Calculations on ThCoSi3 (space group I4mm) with r2SCAN yield a cell volume V (10 atoms) of 163.3 Å³.

Calculations on Ag10Si4O13 (space group P-1) with r2SCAN yield a conventional cell volume of 734.9 Å³, a number of atoms in the cell of 54 and a volume per atom of 13.61 Å³.

Calculations on In2NaRbSi2 (space group P4mm) with GAM yield a conventional cell volume of 174.4 Å³ and a number of formula units Z of 1.

With PBE, we obtain for Ag2KSbS4 (space group I-42m) a cell volume V (Z = 2) of 425.8 Å³.